{"formula": "ScNbMnFe", "sg": "F-43m, No. 216", "xc": "PBEsol+DMFT", "electronic heat capacity coefficient γ [mJ/(mol K²)]": 20.540}
{"formula": "Ca8Pt2Au3", "sg": "Cmmm, No. 65", "xc": "r²SCAN", "energy above hull [meV/atom]": 56, "cohesive energy [eV/atom]": 3.69, "states at Fermi level [per eV per atom]": 0.54, "unenhanced Sommerfeld coefficient [mJ/(mol K²)]": 16.5, "density [g/cm³]": 6.11, "formation energy with spin-orbit coupling [eV/atom]": -0.742}
{"formula": "CaRh2GaGe", "sg": "I4mm, No. 107", "xc": "r²SCAN", "energy above hull [meV/atom]": 0.0, "cohesive energy [eV/atom]": 4.77, "states at Fermi level [per eV per atom]": 0.39, "unenhanced Sommerfeld coefficient [mJ/(mol K²)]": 4.55, "density [g/cm³]": 7.17}
{"formula": "CdIrNiGa", "sg": "F-43m, No. 216", "xc": "PBEsol+DMFT", "electronic heat capacity coefficient γ [mJ/(mol K²)]": 6.404}
{"formula": "CrMnIrAl", "sg": "F-43m, No. 216", "xc": "r²SCAN", "energy above hull [meV/atom]": 0.0, "cohesive energy [eV/atom]": 4.91, "states at Fermi level [per eV per atom]": 0.42, "unenhanced Sommerfeld coefficient [mJ/(mol K²)]": 4.00, "density [g/cm³]": 9.87, "formation energy with spin-orbit coupling [eV/atom]": -0.549}
{"formula": "CoPd4Ga5", "sg": "P4/mmm, No. 123", "case": "in the unit cell of CoPd4Al5", "xc": "PBEsol+DMFT", "electronic heat capacity coefficient γ [mJ/(mol K²)]": 15.34}
{"formula": "NbVB", "sg": "I4/mmm, No. 139", "xc": "r²SCAN", "energy above hull [meV/atom]": 36, "cohesive energy [eV/atom]": 6.39, "states at Fermi level [per eV per atom]": 0.44, "unenhanced Sommerfeld coefficient [mJ/(mol K²)]": 3.12, "density [g/cm³]": 7.11}
{"formula": "Mn2CrV3(PO4)6", "sg": "P1, No. 1", "xc": "r2SCAN+U", "vibrational entropy (50 K) [J/(mol K)]": 32, "vibrational entropy (100 K) [J/(mol K)]": 130, "vibrational entropy (200 K) [J/(mol K)]": 364, "vibrational entropy (298 K) [J/(mol K)]": 569, "vibrational entropy (600 K) [J/(mol K)]": 1051, "vibrational entropy (1000 K) [J/(mol K)]": 1469}
{"formula": "TiIrRhPt", "sg": "Pmmm, No. 47", "xc": "PBEsol+DMFT", "electronic heat capacity coefficient γ [mJ/(mol K²)]": 4.700}
{"formula": "K5Te3", "sg": "I4/m", "xc": "r2SCAN+rVV10", "vibrational entropy (50 K) [J/(mol K)]": 74.4, "vibrational entropy (100 K) [J/(mol K)]": 176.0, "vibrational entropy (200 K) [J/(mol K)]": 303.2, "vibrational entropy (298 K) [J/(mol K)]": 380.0, "vibrational entropy (600 K) [J/(mol K)]": 518.4, "vibrational entropy (1000 K) [J/(mol K)]": 620.0}
{"formula": "CaCu2Si2", "sg": "I4/mmm, No. 139", "xc": "r²SCAN", "isochoric heat capacity (50 K) [J/(mol K)]": 24.0, "isochoric heat capacity (100 K) [J/(mol K)]": 64.0, "isochoric heat capacity (200 K) [J/(mol K)]": 101.0, "isochoric heat capacity (298 K) [J/(mol K)]": 113.0, "isochoric heat capacity (600 K) [J/(mol K)]": 121.5, "isochoric heat capacity (1000 K) [J/(mol K)]": 123.5}
{"formula": "PtPd3As", "sg": "C2/m, No. 12", "xc": "PBEsol+DMFT", "electronic heat capacity coefficient γ [mJ/(mol K²)]": 4.960}